{"compound": "monoclinic CaKPSe₄", "space_group": "No. 11", "method": "r²SCAN+rVV10 shifted to the HSE06 gap", "refractive index at long wavelengths": 2.25, "electronic permittivity": 5.07, "refractive index at 589 nm": 2.38, "birefringence at long wavelengths": 0.088, "birefringence at 589 nm": 0.119, "onset of direct absorption at 1 per μm [eV]": 2.92}
{"compound": "orthorhombic Sr₂SiO₄", "method": "r2SCAN meta-GGA", "volume [Å³/atom]": 13.9}
{"compound": "monoclinic Ta₂FeS₆", "space_group": "No. 8", "method": "r²SCAN+rVV10", "rms displacement along one axis at 298 K (Fe) [Å]": 0.075, "rms displacement along one axis at 298 K (Ta) [Å]": 0.076, "rms displacement along one axis at 298 K (S) [Å]": 0.084}
{"compound": "orthorhombic Fe₂Ti₄Si₅", "space_group": "No. 72", "method": "HSE06 hybrid DFT", "computed band gap [eV]": 0.00}
{"compound": "rhombohedral Ti₃InS₆", "space_group": "No. 148", "method": "r2SCAN meta-GGA", "shear modulus [GPa]": 19.9, "Young's modulus [GPa]": 49.1, "Poisson ratio": 0.23, "density [g/cm³]": 3.22, "hydrostatic bulk modulus [GPa]": 23.7, "universal anisotropy index": 5.7}
{"compound": "tetragonal CdBeSe₂", "space_group": "No. 115", "system": "constrained to the BeZnSe₂ lattice", "method": "r2SCAN meta-GGA", "static dielectric constant": 8.6}
{"compound": "rhombohedral SnCd₄S₄Te", "space_group": "No. 160", "method": "MACE-MPA-0 (machine-learned potential)", "volume [Å³/atom]": 23.1}
{"compound": "BaRh2Bi2", "space_group": "P21/m", "method": "r²SCAN+rVV10", "elastic constant (C11) [GPa]": 126, "elastic constant (C12) [GPa]": 60.0, "elastic constant (C13) [GPa]": 69.7, "elastic constant (C22) [GPa]": 132, "elastic constant (C23) [GPa]": 72.8, "elastic constant (C33) [GPa]": 115}
{"compound": "orthorhombic Ba₂SeF₂", "space_group": "No. 70", "method": "r²SCAN+rVV10", "electrons per atom (filled shells, Ba 5p)": 6.0, "band centre from the valence band top (filled shells, Ba 5p) [eV]": -12.08, "electrons per atom (filled shells, Se 4p)": 5.4, "band centre from the valence band top (filled shells, Se 4p) [eV]": -0.66, "electrons per atom (filled shells, F 2p)": 5.7, "band centre from the valence band top (filled shells, F 2p) [eV]": -4.74}
{"compound": "rhombohedral CaSrRbO₆I", "space_group": "No. 146", "method": "SevenNet-l3i5 (machine-learned potential)", "formation energy [eV/atom]": -1.73}
{"compound": "tetragonal ZrSc₂P₂", "space_group": "No. 127", "method": "r2SCAN meta-GGA", "field gradient Vzz (Sc) [×10²¹ V/m²]": 0.73, "field gradient's asymmetry (Sc)": 0.85, "quadrupole coupling size (Sc) [MHz]": 3.88, "highest NQR line (Sc) [MHz]": 0.766, "field gradient Vzz (Zr) [×10²¹ V/m²]": -2.64, "field gradient's asymmetry (Zr)": 0.00}
{"compound": "rhombohedral UFrCl₆", "space_group": "No. 166", "method": "r²SCAN+U", "formation energy [eV/atom]": -2.04}
{"compound": "monoclinic ordered TiSe₀.₅S₁.₅", "space_group": "No. 6", "method": "r²SCAN+rVV10", "elastic constant (C11) [GPa]": 144, "elastic constant (C12) [GPa]": 31.8, "elastic constant (C13) [GPa]": 10.3, "elastic constant (C22) [GPa]": 138, "elastic constant (C23) [GPa]": 11.6, "elastic constant (C33) [GPa]": 40.2}
{"compound": "cubic CuPd₂Mg", "space_group": "No. 225", "system": "(100) surface plane, terminated by a half layer of Pd, with MgCu beneath", "method": "r2SCAN meta-GGA", "tensile surface stress averaged over directions [N/m]": 1.5}
{"compound": "orthorhombic Cu₃Ge", "space_group": "No. 44", "method": "r2SCAN meta-GGA", "states at the Fermi level [per eV per atom]": 0.25}
{"compound": "Pd2Ag6Au", "space_group": "P42/mnm", "method": "r2SCAN meta-GGA", "resistivity times mean free path along worst axis [×10⁻¹⁶ Ω m²]": 11.6}